DFT results

According to r²SCAN, Zn2Au2Mg2Ca (R-3m, No. 166) has a partial DOS of Ca 3d states at E_F per eV and Ca atom of 0.53, a partial DOS of Au 5d states at E_F per eV and Au atom of 0.043 and a partial DOS of Zn 3d states at E_F per eV and Zn atom of 0.006.
At the r²SCAN level, LiTiTe2 (P-3m1) shows an optical dielectric constant (real part, 633 nm) of 10 and an ε″(633 nm) of 6.2.
At the PET-OMAD-S+D3(BJ) (machine-learned potential) level, V2Cu4RbCsS8 (Pm, No. 6) shows a mean atomic volume of 20.7 Å3/atom.
At the LDA level, Cd5BeTe6 (P3m1, No. 156) shows a hole effective mass m_h* harmonically averaged over directions of 0.179 m0.
At the r²SCAN level, amorphous (SiO2)0.54(MgO)0.26(TiO2)0.2 (remark: a learned potential made the glass) shows a zero-frequency dielectric constant of 7.879.
According to r²SCAN, ZnMgY6 (I4/mmm, No. 139) has a (V_xx − V_yy)/V_zz at the Zn site of 0.00.
At the r²SCAN level, SrAl3CmO7 (Cmm2, No. 35) shows a total magnetic moment of 0.00 μB per formula unit.
According to r²SCAN, Cu3K3P2 (R-3m, No. 166) has a Bader volume averaged over K sites of 21.3 Å^3, a Bader volume averaged over Cu sites of 19.2 Å^3 and a Bader volume averaged over P sites of 31.8 Å^3.
According to r²SCAN, Sn2Mg2Sr (P4/nmm, No. 129) has an absorptive part ε_2 of the interband dielectric function averaged from 800 to 2500 nm of 8.3.
According to r2SCAN shifted to the HSE06 gap, Zr2ON2 (P1, No. 1) has a static refractive index n(0) of 2.57, an electronic contribution to the dielectric constant of 6.62, a n(589 nm) of 2.70, a static electronic birefringence of 0.036, a birefringence at 589 nm of 0.041 and an Abbe coefficient of 15.
At the r2SCAN+rVV10 level, Fm-3m PrH2(110) on P-62m CaP(10-10) shows a shortest nearest-neighbor distance across the interface of 2.44 angstrom and an interfacial dipole energy of -0.50 eV.
At the r2SCAN+rVV10 level, AlLaBa2Se5 (Cmc2_1, No. 36) shows a magnitude of e²qQ/h at the Al site of 6.48 MHz and a max. NQR freq. (Al) of 1.91 MHz.